r2SCAN predicts that La3Zn4Ge2 (C2/m) has a maximum ρλ over the transport axes of 61.7 ×10⁻¹⁶ Ω m².
r2SCAN predicts that CoPt5 (C2/m, monoclinic) has a maximum ρλ over the transport axes of 10.5 ×10⁻¹⁶ Ω m² and a degree of spin polarization of the current of 9 %.